orthorhombic Y2Ag2Ge3 (Cmcm, No. 63)
functional: DFT (r2SCAN)
R(450 nm): 51 %
R(550 nm): 49 %
R(633 nm): 52 %
R(650 nm): 51 %

NaTl (Cmcm)
functional: DFT (r2SCAN)
R(450 nm): 62 %
R(550 nm): 68 %
R(633 nm): 72 %
R(650 nm): 74 %

rhombohedral Ti6TaIn (R-3m, No. 166)
functional: DFT (r2SCAN)
R(450 nm): 47 %
R(550 nm): 48 %
R(633 nm): 51 %
R(650 nm): 51 %

orthorhombic Sc2NiPt2Cu (Ibam, No. 72)
functional: DFT (r2SCAN)
R(450 nm): 58 %
R(550 nm): 59 %
R(633 nm): 58 %
R(650 nm): 57 %

orthorhombic Nb3W3Mo2 (Immm, No. 71)
functional: DFT (r2SCAN)
R(450 nm): 56 %
R(550 nm): 56 %
R(633 nm): 59 %
R(650 nm): 61 %

tetragonal YSc4Rh5 (P4/mmm, No. 123)
functional: DFT (r2SCAN)
R(450 nm): 29 %
R(550 nm): 46 %
R(633 nm): 56 %
R(650 nm): 56 %

Fe5Co2 (I4/mmm)
functional: DFT (r2SCAN)
R(450 nm): 51 %
R(550 nm): 52 %
R(633 nm): 55 %
R(650 nm): 55 %

orthorhombic K2Au3 (Immm, No. 71)
functional: DFT (r2SCAN)
R(450 nm): 47 %
R(550 nm): 48 %
R(633 nm): 41 %
R(650 nm): 39 %